| Compound | Space group | Functional | Result |
|---|---|---|---|
| ZrAg₃O₄ | C2/m | r2SCAN | cell volume V (Z = 2) 251.4 Å³; volume per atom 15.71 Å³ |
| GaHf₂N | P6₃/mmc | r²SCAN-L | cell volume V 123.0 Å³; number of atoms in the cell 8 |
| Al₂ScN₃ | I4̄m2 | GAM | cell volume V 143.1 Å³; number of formula units Z 2; volume per atom 11.92 Å³ |
| GaMgLa | P6̄2m | r2SCAN | cell volume V (Z = 3) 230.5 Å³; volume per atom 25.61 Å³ |
| AuNaF₄ | I4/mcm | r2SCAN | cell volume V (24 atoms) 328.8 Å³; volume per atom 13.70 Å³ |
| CuSO₄ | Pnma | LDA | cell volume V 259.0 Å³; number of atoms in the cell 24 |
| NbHfSi₄ | Amm2 | PBEsol | cell volume V (12 atoms) 183.2 Å³; volume per atom 15.27 Å³ |
| AgTe₂ | Pa3̄ | r²SCAN+rVV10 | cell volume V 337.1 Å³; number of atoms in the cell 12 |
| Fe₉Hf₂Sc | R3̄m | r2SCAN | cell volume V (hexagonal axes) 506.2 Å³; number of formula units Z 3 |
| LuOCl | P4/nmm | r²SCAN+rVV10 | cell volume V (6 atoms) 95.28 Å³ |
| Co₈Zr₃Hf | R3m | r2SCAN | cell volume V (hexagonal axes) 499.7 Å³; number of formula units Z 3; volume per atom 13.88 Å³ |
| BiCuO₂ | P2₁/m | PBEsol | cell volume V (Z = 2) 127.0 Å³ |
| PtPb₆I₁₄ | P1̄ | rev-vdW-DF2 | cell volume V (21 atoms) 875.7 Å³; volume per atom 41.70 Å³ |
| ZnGeO₃ ilmenite | - | r2SCAN | cell volume V (hexagonal axes) 295.9 Å³; number of formula units Z 6; volume per atom 9.862 Å³ |
| Mn₂LiNaCl₆ | Pmn2₁ | r2SCAN | cell volume V 443.6 Å³; number of formula units Z 2 |
| Zr2BN | Cmcm | r2SCAN | cell volume V 206.1 Å³; number of formula units Z 4 |